As$_{3}$Sn$_{4}$ (R$\bar{3}$m, no. 166)
functional: PBE+D3
unit cell volume (hexagonal axes, Z = 3): 521.9 Å³
volume per atom: 24.85 Å³

CdEuPb (P6$_{3}$mc, no. 186)
functional: PET-OMat-S (machine-learned potential)
conventional cell volume: 179.6 Å³
number of formula units Z: 2

rock-salt SnSb (Fm-3m)
functional: r²SCAN+rVV10
unit cell volume: 227.4 Å³
number of atoms in the cell: 8

Mn$_{2}$O$_{6}$TiZr (R3, no. 146)
functional: DFT-PBE
remark: not the ground state
volume of the unit cell (hexagonal axes): 351.1 Å³
number of atoms in the cell: 30

CuPd$_{3}$ (Pm$\bar{3}$m, no. 221)
functional: PET-OMAD-S (machine-learned potential)
unit cell volume: 55.24 Å³
number of formula units Z: 1
volume per atom: 13.81 Å³

Sc$_{3}$Th (Pm$\bar{3}$m, no. 221)
functional: r²SCAN+rVV10
unit-cell volume (4 atoms): 105.4 Å³
volume per atom: 26.34 Å³

Al$_{4}$Ga$_{2}$N$_{5}$P (P3m1, no. 156)
functional: DFT-PBEsol
unit cell volume (12 atoms): 144.6 Å³

FrY2F7 (Cmmm)
functional: DFT (r2SCAN)
conventional cell volume (Z = 2): 359.6 Å³

theta-aluminium oxide
functional: DFT (r2SCAN)
unit-cell volume: 187.3 Å³
number of atoms in the cell: 20

AlGaMn$_{2}$Nb$_{2}$Ni$_{2}$ (P$\bar{4}$m2, no. 115)
functional: DFT-PBEsol
unit-cell volume: 103.6 Å³
number of formula units Z: 1

TiO$_{2}$ (titania) (Pnma, no. 62)
functional: DFT-PBEsol
volume of the conventional unit cell (12 atoms): 198.8 Å³

CaAl$_{2}$O$_{4}$ (monocalcium aluminate) (Cmcm, no. 63)
functional: DFT (r2SCAN)
volume of the conventional unit cell (28 atoms): 265.7 Å³

Ti4CoAu3 (P4/mmm)
functional: DFT (r2SCAN)
cell volume V (Z = 1): 128.7 Å³
volume per atom: 16.09 Å³

chalcopyrite copper aluminum sulfide
functional: DFT (LDA)
unit cell volume (16 atoms): 281.6 Å³

Sc2HfCu (P4/mmm)
functional: HSE12s+SOC
cell volume V (Z = 1): 82.93 Å³

CsCl-type MgPd
functional: EAM (force field)
unit-cell volume (Z = 1): 35.90 Å³

BaSrCaFeO6 (F-43m)
functional: DFT-PBEsol
unit cell volume: 528.8 Å³
number of formula units Z: 4

CrOs$_{3}$ (P6$_{3}$/mmc, no. 194)
functional: DFT (r2SCAN)
volume of the unit cell: 107.4 Å³
number of formula units Z: 2

C$_{2}$MoTa$_{2}$ (Immm, no. 71)
functional: DFT (r2SCAN)
unit cell volume: 123.6 Å³
number of formula units Z: 2

AlNb$_{2}$O$_{8}$Ti (C222, no. 21)
functional: hybrid DFT (HSE06)
unit-cell volume: 281.7 Å³
number of atoms in the cell: 24

Nb$_{2}$Ru$_{5}$ (R$\bar{3}$m, no. 166)
functional: DFT (r2SCAN)
conventional cell volume (hexagonal axes): 310.8 Å³
number of atoms in the cell: 21

Ti4SnC2Se (P-6m2)
functional: DFT-PBEsol
volume of the conventional unit cell: 110.4 Å³
number of formula units Z: 1

LaZnTl (P63/mmc)
functional: DFT (r2SCAN)
volume of the unit cell: 157.4 Å³
number of formula units Z: 2
volume per atom: 26.24 Å³

AlGe$_{3}$Ni$_{4}$ (Im$\bar{3}$m, no. 229)
functional: DFT (r2SCAN)
cell volume: 196.0 Å³
number of formula units Z: 2
volume per atom: 12.25 Å³

PtSnU (P$\bar{6}$2m, no. 189)
functional: MACE-MPA-0 (machine-learned potential)
unit-cell volume: 198.7 Å³
number of formula units Z: 3

CGaPr (Cmcm, no. 63)
functional: DFT (r2SCAN)
volume of the conventional unit cell (12 atoms): 232.7 Å³
volume per atom: 19.39 Å³

AsW (P6$_{3}$/mmc, no. 194)
functional: mBEEF
unit cell volume: 121.5 Å³
number of formula units Z: 4
volume per atom: 15.19 Å³

Al$_{2}$BLaOs$_{2}$ (P4/mmm, no. 123)
functional: DFT (r2SCAN)
unit-cell volume (6 atoms): 101.2 Å³

B$_{2}$FeIrLu (I$\bar{4}$m2, no. 119)
functional: HISS
volume of the unit cell: 129.5 Å³
number of atoms in the cell: 10

MoVZr$_{2}$ (R$\bar{3}$m, no. 166)
functional: DFT-PBEsol
conventional cell volume (hexagonal axes, Z = 3): 216.5 Å³

CuHfRh$_{2}$ (Fm$\bar{3}$m, no. 225)
functional: SevenNet-l3i5 (machine-learned potential)
conventional cell volume: 241.7 Å³
number of formula units Z: 4
volume per atom: 15.10 Å³

Heusler NbCo2Al (Fm-3m)
functional: vdW-DF2
cell volume V (Z = 4): 222.5 Å³